First-principles data

crystal  space group  method  remark  result
cubic cadmium mercury telluride (Cd3HgTe4)  P-43m, no. 215  GAM  -  unit-cell volume 310.2 Å³; number of formula units Z 1; volume per atom 38.78 Å³
orthorhombic SnSiO4  Pmn21, no. 31  rigid-ion Morse (force field)  -  volume of the unit cell (12 atoms) 121.5 Å³
rhombohedral La3O2S2  R-3m, no. 166  GGA-PBE  -  volume of the conventional unit cell (hexagonal axes) 453.2 Å³; number of formula units Z 3
orthorhombic hafnium cobalt silicide (HfCoSi)  Pnma, no. 62  r²SCAN  -  volume of the conventional unit cell 172.0 Å³; number of atoms in the cell 12
2H-WTe2  P63/mmc, no. 194  r2SCAN+rVV10  -  volume of the unit cell 154.1 Å³; number of formula units Z 2
rhombohedral NbSeSH  R3m, no. 160  HSE06+D3  -  volume of the conventional unit cell (hexagonal axes) 187.5 Å³; number of formula units Z 3
BaSr3Cl4Br4  I4mm  GGA-PBEsol  -  conventional cell volume 742.6 Å³; number of formula units Z 2; volume per atom 30.94 Å³
orthorhombic tantalum niobium carbide (Ta3Nb2C5)  Immm, no. 71  r2SCAN+rVV10  -  conventional cell volume 222.1 Å³; number of formula units Z 2; volume per atom 11.11 Å³
orthorhombic barium tin titanium oxide (Ba2SnTiO6)  Pmm2, no. 25  rigid-ion Morse (force field)  doubtful  volume of the conventional unit cell 134.4 Å³; number of formula units Z 1
monoclinic Ba2SnGeO6  P21, no. 4  GGA-PBEsol  -  unit cell volume 348.3 Å³; number of formula units Z 2
cubic lanthanum aluminum oxide (La3AlO)  Pm-3m, no. 221  r²SCAN  -  cell volume 127.5 Å³; number of formula units Z 1
monoclinic potassium cobalt titanium oxide (K2CoTiO4)  C2/m, no. 12  r2SCAN+U  -  cell volume V 200.6 Å³; number of atoms in the cell 16
monoclinic C4H10Hg2O6P2  P21/c, no. 14  r2SCAN+rVV10  -  cell volume V (Z = 2) 492.5 Å³; volume per atom 10.26 Å³
trigonal Mg4Se3Te  P3m1, no. 156  r²SCAN  -  unit cell volume (8 atoms) 223.5 Å³
orthorhombic strontium iridium oxide (SrIrO4)  Pbcn, no. 60  r²SCAN  -  cell volume V 361.9 Å³; number of atoms in the cell 24
LiMgVO4  Cmcm  B3LYP  -  cell volume V 305.5 Å³; number of atoms in the cell 28
Tm2V6Mn2Fe9  R-3m  GGA-PBE  -  unit-cell volume (hexagonal axes) 763.8 Å³; number of formula units Z 3; volume per atom 13.40 Å³
monoclinic Ta3TiGe2Si6  C2, no. 5  r²SCAN  -  cell volume V 354.2 Å³; number of atoms in the cell 24
trigonal CuPdAu7 intermetallic  P312, no. 149  LDA  -  volume of the unit cell (9 atoms) 144.3 Å³; volume per atom 16.04 Å³
trigonal Y3Ag2Ir intermetallic  P-3m1, no. 164  PET-OMAD-S (machine-learned potential)  -  conventional cell volume 128.6 Å³; number of atoms in the cell 6
orthorhombic barium zinc oxide (BaZn2O3)  Cmc21, no. 36  HSE  -  unit-cell volume (Z = 4) 361.0 Å³
orthorhombic barium strontium titanium oxide (BaSrTi2O6)  Pmm2, no. 25  rigid-ion Morse (force field)  doubtful  conventional cell volume (10 atoms) 124.5 Å³
AsSeI  P3m1  r²SCAN  -  cell volume V (3 atoms) 90.30 Å³; volume per atom 30.10 Å³
orthorhombic rhodium germanide (Rh4Ge)  Cmmm, no. 65  r²SCAN  -  volume of the unit cell 149.5 Å³; number of formula units Z 2
monoclinic MnPd4Zn intermetallic  P21/m, no. 11  GGA-PBE  not the ground state  volume of the unit cell (Z = 2) 179.6 Å³
Al2GeSiO7  Cm  GGA-PBEsol  -  volume of the conventional unit cell (Z = 2) 231.0 Å³
tetragonal silver tantalum niobium oxide (Ag2TaNbO6)  P4/m, no. 83  MACE-MPA-0 (machine-learned potential)  -  volume of the unit cell 126.8 Å³; number of formula units Z 1
NaPd2P  R-3m  r²SCAN  -  volume of the unit cell (hexagonal axes) 225.4 Å³; number of formula units Z 3
rhombohedral Li4Ag2ZnSn intermetallic  R3m, no. 160  MACE-MPA-0 (machine-learned potential)  -  unit cell volume (hexagonal axes, 24 atoms) 406.8 Å³
rhombohedral Zr2FePd3 intermetallic  R-3m, no. 166  optB86b-vdW  -  unit cell volume (hexagonal axes, 18 atoms) 297.9 Å³; volume per atom 16.55 Å³
Ba2Bi3  Immm  GGA-PBEsol  -  cell volume V (10 atoms) 375.5 Å³; volume per atom 37.55 Å³
Sr3Co2O5  C2/m  r2SCAN+U  -  cell volume (Z = 2) 311.4 Å³